Compound & Space group & Theory & Remark & Magnetic moment per formula unit [μB] \\
\hline
Zr3Co4Zn & R-3m & DFT (r2SCAN) & another spin order may be lower & 2.35 \\
C4H20MnN4Te2 & C2/c & r²SCAN+rVV10 & - & 0.00 \\
Pb26HgS27 & Fm-3m & r²SCAN+rVV10 & - & 0.00 \\
MnCoP4 & P2/m & DFT (LDA) & - & 0.30 \\
Na2Zn3Ge3P4S4 & P-4 & hybrid DFT (HSE06) & - & 0.00 \\
La2FeAlO6 & Fm-3m & DFT-PBE & another spin order may be lower & 4.72 \\
Rb2PaNpSe4 & P2/m & r²SCAN+rVV10 & - & 0.00 \\
iridium trioxide (IrO3) & Cmcm & vdW-DF3-opt2 & - & 0.00 \\
CoTeO4 & P21/c & DFT (r2SCAN) & - & 0.00 \\
RbNaTa2O6 & Amm2 & r²SCAN+rVV10 & - & 0.00 \\
LiMnP2O7 & P21 & r²SCAN+U & - & 4.00 \\
CoCr2O5 & P21 & PBE+U & - & 0.00 \\
Sc3PtSi3 & Pnma & DFT (r2SCAN) & - & 0.00 \\
Ge2SiO6 & Cmc21 & r²SCAN+rVV10 & - & 0.00 \\
Co7SnB16O32 & C2 & r²SCAN+U & - & 3.00 \\
FeSeCl7 & P1 & r²SCAN+U+rVV10 & - & 0.00 \\